Simulation summary

r²SCAN run on LaAgZn₂ in Fm-3m finished: energy above the hull (EAH) = 88 meV/atom, cohesive energy E_c = 2.69 eV/atom, density of states at the Fermi level = 0.37 per eV per atom, bare linear specific-heat coefficient γ_b = 3.52 mJ/(mol K²), calculated density = 7.58 g/cm³
r²SCAN run on PrRu₂P₂ in I4/mmm finished: energy above the hull (EAH) = 0.0 meV/atom, density of states at the Fermi level = 0.39 per eV per atom, bare linear specific-heat coefficient γ_b = 4.55 mJ/(mol K²), calculated density = 7.79 g/cm³
r²SCAN run on Pd₃PtB in Imma finished: energy above the hull (EAH) = 0.0 meV/atom, cohesive energy E_c = 5.07 eV/atom, density of states at the Fermi level = 0.33 per eV per atom, bare linear specific-heat coefficient γ_b = 3.85 mJ/(mol K²), calculated density = 12.67 g/cm³, formation energy with SOC = -0.229 eV/atom
r²SCAN run on Sc₂RuIr in P4/mmm finished: energy above the hull (EAH) = 12 meV/atom, cohesive energy E_c = 6.25 eV/atom, density of states at the Fermi level = 0.44 per eV per atom, bare linear specific-heat coefficient γ_b = 4.16 mJ/(mol K²), calculated density = 9.71 g/cm³, formation energy with SOC = -0.873 eV/atom
r²SCAN run on CoIrAs₆ in C2/m finished: energy above the hull (EAH) = 12 meV/atom, cohesive energy E_c = 4.01 eV/atom, density of states at the Fermi level = 0.002 per eV per atom, bare linear specific-heat coefficient γ_b = 0.040 mJ/(mol K²), calculated density = 7.94 g/cm³, formation energy with SOC = -0.376 eV/atom
r²SCAN run on La2MgNi4Sn3 in P-4m2 finished: energy above the hull (EAH) = 25 meV/atom, cohesive energy E_c = 4.30 eV/atom, density of states at the Fermi level = 0.65 per eV per atom, bare linear specific-heat coefficient γ_b = 15.4 mJ/(mol K²), calculated density = 7.36 g/cm³, formation energy with SOC = -0.503 eV/atom
r²SCAN run on W₃NiRh₄ in I4/mmm finished: energy above the hull (EAH) = 63 meV/atom, cohesive energy E_c = 6.44 eV/atom, density of states at the Fermi level = 0.65 per eV per atom, bare linear specific-heat coefficient γ_b = 12.16 mJ/(mol K²), calculated density = 15.14 g/cm³, formation energy with SOC = -0.142 eV/atom
r²SCAN run on Ti₆SnSb in Amm2 finished: energy above the hull (EAH) = 10 meV/atom, cohesive energy E_c = 4.62 eV/atom, density of states at the Fermi level = 0.55 per eV per atom, bare linear specific-heat coefficient γ_b = 10.32 mJ/(mol K²), calculated density = 6.14 g/cm³, formation energy with SOC = -0.383 eV/atom
r²SCAN run on Ca₂InSn in P2₁/m finished: energy above the hull (EAH) = 18 meV/atom, cohesive energy E_c = 3.14 eV/atom, density of states at the Fermi level = 0.37 per eV per atom, bare linear specific-heat coefficient γ_b = 3.52 mJ/(mol K²), calculated density = 4.23 g/cm³, formation energy with SOC = -0.684 eV/atom
r²SCAN run on Y₃Ni₂Sn₇ in Cmmm finished: energy above the hull (EAH) = 55 meV/atom, cohesive energy E_c = 4.22 eV/atom, density of states at the Fermi level = 0.30 per eV per atom, bare linear specific-heat coefficient γ_b = 8.4 mJ/(mol K²), calculated density = 7.27 g/cm³, formation energy with SOC = -0.507 eV/atom
r²SCAN run on CaMg₄Cu₂ in P4₂/mnm finished: energy above the hull (EAH) = 58 meV/atom, cohesive energy E_c = 2.45 eV/atom, density of states at the Fermi level = 0.39 per eV per atom, bare linear specific-heat coefficient γ_b = 6.44 mJ/(mol K²), calculated density = 3.00 g/cm³
r²SCAN run on Sc4Zr2Sn3N3 in C2/c finished: energy above the hull (EAH) = 59 meV/atom, cohesive energy E_c = 5.66 eV/atom, density of states at the Fermi level = 0.32 per eV per atom, bare linear specific-heat coefficient γ_b = 9.2 mJ/(mol K²), calculated density = 6.16 g/cm³, formation energy with SOC = -1.353 eV/atom